DFT results

## In7GaP8 (F-43m)
r2SCAN with spin–orbit coupling results
remark: The undoped crystal's own electrons and holes change the coefficient by 10 μV/K or more up to 10¹⁸ per cm³ at 900 K, and the second set's often at heavier doping and lower temperature too. Those values hang on the gap, and on giving electrons and holes the same relaxation time. r2SCAN usually makes a gap too narrow. HSE06 gives these bands a gap of 1.42 eV
undoped Seebeck coefficient (600 K): -541 μV/K
undoped Seebeck coefficient (900 K): -316 μV/K

## Zr₂BS (R-3m), spin-orbit: if heavy
r2SCAN with the coupling to phonons results
Sommerfeld coefficient γ in r2SCAN, with any correction for spin-orbit coupling: 3.96 mJ/(mol K²)

## In₄Sr (001) (C2/m), In-terminated, with In and In beneath and, on the other side, Sr-terminated, with In beneath
r2SCAN meta-GGA results
mean surface energy: 0.62 J/m²
mean tensile surface stress averaged over directions: 1.3 N/m

## Cd₄BeSSe₄ (R3m)
HSE06 hybrid DFT results
calculated band gap: 1.76 eV

## ThOTe(001) [P4/nmm] grown on HfSe₃(001) [P2₁/m]
r2SCAN+rVV10 results
work of separation: 0.261 J/m²
shortest distance across: 3.75 Å
interface dipole: 0.120 eV

## ZnPd₃Sr₂ (P6₃/mmc)
r2SCAN meta-GGA results
colour CIELAB (L*): 77
colour CIELAB (a*): -1
colour CIELAB (b*): 3
colour CIELAB (C*): 3

## Ni₄Sr₂GeAs₃ (P-4m2)
r2SCAN meta-GGA results
reflectance (450 nm): 24 %
reflectance (550 nm): 47 %
reflectance (633 nm): 54 %
reflectance (650 nm): 55 %

## Hg2ZnTeS2 (Cmc21)
r2SCAN+rVV10 results
net magnetic moment: 0.00 μB/atom

## crystalline Mo₃TaC₄ on a-HfO₂, with 4.5 interfacial O atoms per nm²
r2SCAN with HSE06 band edges results
remark: a learned potential made the glass; doubtful
hole barrier: 3.793 eV

## ordered Cd₀.₂₅Zn₀.₇₅O (P3m1), start: HSE06, carriers: electrons
G0W0@HSE06 results
electron mass by G0W0, in the lightest direction: 0.20 mₑ
electron mass by G0W0, in the heaviest direction: 0.23 mₑ
assured density-of-states mass of the electrons by G0W0: 0.21 mₑ
complexity factor of the electrons by G0W0: 1
assured complexity factor of the electrons by G0W0: 1

## Ca(100) [Fm-3m] grown on ThRh₃(100) [Pm-3m], lattice match 3
r2SCAN+rVV10 results
shortest distance across: 2.80 Å
contact potential: -1.98 eV

## AuPdMgY (F-43m)
r2SCAN meta-GGA results
electrons per atom (filled shells, Y 4d): 2.3
band centre from the Fermi level (filled shells, Y 4d): -2.64 eV
electrons per atom (filled shells, Pd 4d): 9.5
band centre from the Fermi level (filled shells, Pd 4d): -2.99 eV
electrons per atom (filled shells, Au 5d): 9.6
band centre from the Fermi level (filled shells, Au 5d): -5.12 eV